First-principles data

| Crystal | Space group | Theory | Result |
|---|---|---|---|
| La8Sn3Sb3 | C2 | r²SCAN+rVV10 | E_above_hull 1 meV per atom; atomisation energy per atom 4.90 eV atom⁻¹; D(E_F) 0.96 per eV per atom; unrenormalised electronic heat capacity coefficient 31.6 mJ/(mol K²); D_calc 6.59 g/cm^3; energy of formation including the spin-orbit interaction -1.143 eV atom⁻¹ |
| BaCa2LaIn4 | R-3m | r²SCAN | E_above_hull 38 meV per atom; atomisation energy per atom 3.03 eV atom⁻¹; D(E_F) 0.57 per eV per atom; unrenormalised electronic heat capacity coefficient 10.80 mJ/(mol K²); D_calc 5.35 g/cm^3 |
| Mg4Pd5Sb4 | R3m | r²SCAN | E_above_hull 10 meV per atom; atomisation energy per atom 3.53 eV atom⁻¹; D(E_F) 0.37 per eV per atom; unrenormalised electronic heat capacity coefficient 11.2 mJ/(mol K²); D_calc 7.25 g/cm^3; energy of formation including the spin-orbit interaction -0.638 eV atom⁻¹ |
| LaPdPtAl2 | P4/nmm | r²SCAN | E_above_hull 0.0 meV per atom; atomisation energy per atom 5.25 eV atom⁻¹; D(E_F) 0.66 per eV per atom; unrenormalised electronic heat capacity coefficient 7.80 mJ/(mol K²); D_calc 8.38 g/cm^3; energy of formation including the spin-orbit interaction -1.074 eV atom⁻¹ |
| ZnTe5 | Cmmm | r²SCAN+rVV10 | E_above_hull 131 meV per atom; atomisation energy per atom 2.41 eV atom⁻¹; D(E_F) 0.37 per eV per atom; unrenormalised electronic heat capacity coefficient 5.28 mJ/(mol K²); D_calc 6.54 g/cm^3; energy of formation including the spin-orbit interaction -0.045 eV atom⁻¹ |
| FePd3Cu2 | Cmmm | r²SCAN | E_above_hull 6 meV per atom; atomisation energy per atom 4.28 eV atom⁻¹; D(E_F) 0.47 per eV per atom; unrenormalised electronic heat capacity coefficient 6.60 mJ/(mol K²); D_calc 10.34 g/cm^3 |
| PdVO4 | I4_1md | r²SCAN | E_above_hull 89 meV per atom; atomisation energy per atom 4.93 eV atom⁻¹; D(E_F) 0.03 per eV per atom; unrenormalised electronic heat capacity coefficient 0.42 mJ/(mol K²); D_calc 5.98 g/cm^3 |
| ScCo4Zn | F-43m | r²SCAN | E_above_hull 12 meV per atom; atomisation energy per atom 4.23 eV atom⁻¹; D(E_F) 0.98 per eV per atom; unrenormalised electronic heat capacity coefficient 13.86 mJ/(mol K²); D_calc 7.44 g/cm^3 |